AM05 gives Al₈C₂S₃O₅ in P1, No. 1 (remark: doubtful: it includes the strain energy of another functional's geometry) an energy of mixing from Al4CO4 and Al4CS4 in the Cmc21 structure of 80.64 meV/atom.